Calculated properties

Compound  Symmetry  Theory  Unit cell volume (hexagonal axes) [Å³]  Number of atoms in the cell
rhombohedral MnNbNi9V  R3m  r2SCAN  409.3  36